Within optB86b-vdW, KTa₃Te₆ (space group C2/m) is found to have a volume of the conventional unit cell (Z = 2) of 592.8 Å³.
Cd₂CuInS₄ (space group I4̄2m) was studied in r²SCAN, where its volume of the conventional unit cell (Z = 2) equals 372.4 Å³.
Within Stillinger-Weber (force field), HgSSe₂Zn₂ (space group Cm) is found to have a volume of the conventional unit cell of 281.6 Å³ and a number of formula units Z of 2.
CuNiS₂ (space group Cmc2₁) was studied in r²SCAN, where its volume of the conventional unit cell (Z = 4) equals 261.4 Å³.